compound  space group  theory  magnetisation μ$_{0M}$ [T]
PuMnSrO$_{6}$  P-31c, no. 163  r²SCAN+U  0.45